Simulation summary

yttrium bismuth molybdenum oxide YBi7Mo4O24 (space group P1, no. 1), (11-1) surface plane
functional: DFT-r2SCAN
surface formation energy: 0.6 J/m^2

Ga7Al24WN32 (space group P1), (-111) surface
functional: DFT-r2SCAN
surface formation energy: 2.2 J/m^2

LiBa6ScTe4S6 (space group P-3), (11-20) surface
functional: r2SCAN+rVV10
surface formation energy: 0.5 J/m^2

calcium vanadium oxide Ca5VO6 (space group C2/m, no. 12), (131) surface plane, top layer Ca5VO6, then Ca5VO6
functional: r2SCAN+U
surface formation energy: 0.8 J/m^2

HfRe (space group Pm-3m), (111) surface
functional: DFT-r2SCAN
surface formation energy: 2.9 J/m^2

KNaPrNbO5 (space group P4/nmm), (100) surface, ending in 2 O over KNaPrNbO
functional: DFT-r2SCAN
surface formation energy: 0.9 J/m^2

Zr5C4O (space group R-3m, no. 166), (10-110) surface plane, top layer Zr5C4O, then Zr5C4O
functional: DFT-r2SCAN
surface formation energy: 1.6 J/m^2

sodium titanium nickel sulfide Na2TiNi2S4 (space group C2/m, no. 12), (010) surface plane, 3.5 Å film
functional: optB88-vdW
remark: doubtful: it includes the strain energy of another functional's geometry
surface formation energy: 0.6 J/m^2

Zn2SnSbAsTe (space group P3m1, no. 156), (10-10) surface plane
functional: r2SCAN+rVV10
surface formation energy: 0.6 J/m^2

NbZnGaAl intermetallic (space group I-4m2, no. 119), (110) surface plane
functional: DFT-r2SCAN
surface formation energy: 1.9 J/m^2

ZnIn4P4S (space group R3m, no. 160), (11-20) surface plane, 8.2 Å film
functional: DFT-r2SCAN
surface formation energy: 0.6 J/m^2

zirconium iron silicide Zr2Fe3Si (space group P6_3/mmc, no. 194), (11-20) surface plane
functional: DFT-r2SCAN
surface formation energy: 2.4 J/m^2